Simulation summary

Al1 Ni1 Zr1 [No. 189] was studied in r²SCAN+DMFT at 600 K with a fixed double counting, where its minimum of the magnetic-ion character at the VBM and at the CBM (DMFT, 0 if gapless or if the gap is set by a wide band) equals 0.00 % and its electronic heat capacity coefficient by DMFT equals 2.61 mJ/(mol K²). Sr5Mg2In [Pbam] was studied in DFT (r2SCAN), where its E above hull equals 67 meV atom⁻¹, its atomisation energy per atom equals 2.00 eV per atom, its electronic density of states at the Fermi level N(E_F) equals 0.77 per eV per atom, its Sommerfeld parameter γ from the bare DOS at E_F equals 14.64 mJ/(mol K²) and its density equals 3.08 g/cm^3. Within DFT-PBEsol, VGe2 [I4/mmm] is found to have a lowest zone-center optical phonon frequency (negative if imaginary) of 171.2 cm⁻¹, an average linear CTE at room temperature of 11.25 ×10⁻⁶ K⁻¹, an α_⊥c(300 K) of 10.53 ×10⁻⁶ K⁻¹, a c-axis coefficient of thermal expansion (CTE) at room temperature of 12.68 ×10⁻⁶ K⁻¹, a Grüneisen parameter at room temperature of 1.824 and a C_P(T = 300 K) of 71.61 J/(mol K). AuGa2 was studied in DFT (r2SCAN), where its volumetric change from elements to compound equals 1.47 %, its heat of formation equals -65.1 kJ/mol, its energy relative to competing phases equals -23.1 kJ/mol, its elastic modulus (E) equals 52.1 GPa, its incompressibility equals 87 GPa and its shear modulus equals 19 GPa. Ag1 C1 Y3 [No. 221] was studied in DFT (r2SCAN), where its E above hull equals 81 meV atom⁻¹, its atomisation energy per atom equals 4.87 eV per atom, its electronic density of states at the Fermi level N(E_F) equals 0.68 per eV per atom, its Sommerfeld parameter γ from the bare DOS at E_F equals 8.00 mJ/(mol K²) and its density equals 5.47 g/cm^3. Within DFT (r2SCAN), F6 K4 Na1 [No. 167] is found to have an E above hull of 49 meV atom⁻¹, an atomisation energy per atom of 3.53 eV per atom, an electronic density of states at the Fermi level N(E_F) of 0.93 per eV per atom, a Sommerfeld parameter γ from the bare DOS at E_F of 24.0 mJ/(mol K²) and a density of 2.62 g/cm^3. Ga2 Sn1 Ta5 [No. 69] was studied in DFT (r2SCAN), where its E above hull equals 16 meV atom⁻¹, its atomisation energy per atom equals 6.33 eV per atom, its electronic density of states at the Fermi level N(E_F) equals 0.61 per eV per atom, its Sommerfeld parameter γ from the bare DOS at E_F equals 11.60 mJ/(mol K²), its density equals 13.91 g/cm^3 and its formation energy with SOC equals -0.252 eV per atom. Within DFT (r2SCAN), Rh3 Si7 Sr1 [No. 167] is found to have an E above hull of 42 meV atom⁻¹, an atomisation energy per atom of 5.18 eV per atom, an electronic density of states at the Fermi level N(E_F) of 0.26 per eV per atom, a Sommerfeld parameter γ from the bare DOS at E_F of 6.7 mJ/(mol K²) and a density of 5.77 g/cm^3. Within r²SCAN+rVV10, defect chalcopyrite HgAl2Te4 is found to have a C_v(50 K) of 79.1 J/(mol K), a C_v(100 K) of 121.1 J/(mol K), a C_v(200 K) of 154.0 J/(mol K), a C_v(298 K) of 164.5 J/(mol K), a C_v(600 K) of 172.2 J/(mol K) and a C_v(1000 K) of 173.6 J/(mol K). Mg1 P2 Zn2 [No. 164] was studied in r²SCAN, harmonic, where its edge wavenumber ratio ν_high/ν_low for the first gap in the r2SCAN lattice vibration spectrum (1 in the absence of a gap) equals 1, its r2SCAN-calculated energy of zero-point motion equals 35.9 meV atom⁻¹ and its phonon entropy at 298 K calculated with r2SCAN equals 153.5 J/(mol K). O3-LiMoO2 (2 GPa) was studied in PBEsol+DMFT, where its Sommerfeld coefficient γ equals 2.500 mJ/(mol K²). Within DFT (r2SCAN), Cu6Sn5 is found to have a volumetric change from elements to compound of -5.93 %, a heat of formation of -40.8 kJ/mol and an energy relative to competing phases of 9.1 kJ/mol. Bi1 Ta1 Ti2 [No. 123] was studied in PBEsol+DMFT, where its Sommerfeld coefficient γ equals 8.412 mJ/(mol K²). B2 ruthenium aluminide (RuAl) was studied in DFT (r2SCAN), where its E above hull equals 0.0 meV atom⁻¹, its atomisation energy per atom equals 5.66 eV per atom, its electronic density of states at the Fermi level N(E_F) equals 0.77 per eV per atom, its Sommerfeld parameter γ from the bare DOS at E_F equals 3.64 mJ/(mol K²) and its density equals 8.02 g/cm^3. Measurements on RuAl (Pm-3m) find a density of 7.87 g/cm³ (CsCl type (B2), theoretical density). Within PBEsol+DMFT, NbTaMo4 [Cmmm] is found to have a Sommerfeld coefficient γ of 6.468 mJ/(mol K²). Within DFT (r2SCAN), Mn3 Ni5 [No. 65] is found to have an entropy of lattice vibrations at 50 K of 8.8 J/(mol K), an entropy of lattice vibrations at 100 K of 52.0 J/(mol K), an entropy of lattice vibrations at 200 K of 146.4 J/(mol K), an entropy of lattice vibrations at 298 K of 216.8 J/(mol K), an entropy of lattice vibrations at 600 K of 349.6 J/(mol K) and an entropy of lattice vibrations at 1000 K of 450.4 J/(mol K). In4 Ir2 Y5 [No. 55] was studied in DFT (r2SCAN), where its E above hull equals 0.0 meV atom⁻¹, its atomisation energy per atom equals 4.82 eV per atom, its electronic density of states at the Fermi level N(E_F) equals 0.53 per eV per atom, its Sommerfeld parameter γ from the bare DOS at E_F equals 13.6 mJ/(mol K²), its density equals 8.05 g/cm^3 and its formation energy with SOC equals -0.776 eV per atom. Within PBEsol+DMFT, the (110) face of Sn1 V1 W1 [No. 139] (thickness t = 4.5 Å) is found to have a Sommerfeld coefficient γ of 19.245 mJ/(mol K²). Within r²SCAN+rVV10, Cd1 Sb2 [No. 98] is found to have an entropy of lattice vibrations at 50 K of 29.4 J/(mol K), an entropy of lattice vibrations at 100 K of 65.1 J/(mol K), an entropy of lattice vibrations at 200 K of 111.3 J/(mol K), an entropy of lattice vibrations at 298 K of 140.1 J/(mol K), an entropy of lattice vibrations at 600 K of 191.7 J/(mol K) and an entropy of lattice vibrations at 1000 K of 229.8 J/(mol K). In1 Pt1 Ru1 Zr1 [No. 216] was studied in DFT (r2SCAN), where its E above hull equals 74 meV atom⁻¹, its atomisation energy per atom equals 5.68 eV per atom, its electronic density of states at the Fermi level N(E_F) equals 0.39 per eV per atom, its Sommerfeld parameter γ from the bare DOS at E_F equals 3.68 mJ/(mol K²), its density equals 11.95 g/cm^3 and its formation energy with SOC equals -0.652 eV per atom. C2 Sc2 W1 [No. 15] was studied in DFT (r2SCAN), where its E above hull equals 0.0 meV atom⁻¹, its atomisation energy per atom equals 6.82 eV per atom, its electronic density of states at the Fermi level N(E_F) equals 0.39 per eV per atom, its Sommerfeld parameter γ from the bare DOS at E_F equals 4.65 mJ/(mol K²), its density equals 7.07 g/cm^3 and its formation energy with SOC equals -0.564 eV per atom. Within r²SCAN+U, Fe1 O5 Sb1 Sr1 [No. 15] is found to have an entropy of lattice vibrations at 50 K of 12.0 J/(mol K), an entropy of lattice vibrations at 100 K of 42.4 J/(mol K), an entropy of lattice vibrations at 200 K of 106.4 J/(mol K), an entropy of lattice vibrations at 298 K of 161.6 J/(mol K), an entropy of lattice vibrations at 600 K of 281.6 J/(mol K) and an entropy of lattice vibrations at 1000 K of 378.4 J/(mol K). Within DFT (r2SCAN), As2 La1 P1 [No. 6] is found to have a C_v(50 K) of 32.4 J/(mol K), a C_v(100 K) of 65.2 J/(mol K), a C_v(200 K) of 87.6 J/(mol K), a C_v(298 K) of 93.6 J/(mol K), a C_v(600 K) of 98.4 J/(mol K) and a C_v(1000 K) of 99.2 J/(mol K). The (10-10) surface of Sc2FeCo3 [P63/mmc] (8.4 Å film) was studied in PBEsol+DMFT, where its Sommerfeld coefficient γ equals 52.812 mJ/(mol K²).